DFT results

r²SCAN+rVV10 and r²SCAN predicts that ordered GaSb<sub>0.25</sub>As<sub>0.75</sub> in P-43m, cubic has a largest thickness-shear coupling k² of 0.8 %, a thin-film piezo coefficient e31f (max.) of 0.24 C/m2 and a maximum harvesting FOM (e<sub>31</sub>,f)²/(ε_0ε_r) of 0.5 GPa.
r2SCAN meta-GGA predicts that K<sub>3</sub>VO<sub>4</sub> (potassium orthovanadate) in I-42m, tetragonal has a largest thickness-shear coupling k² of 27.9 %, a thin-film piezo coefficient e31f (max.) of 0.61 C/m2 and a maximum harvesting FOM (e<sub>31</sub>,f)²/(ε_0ε_r) of 6.3 GPa.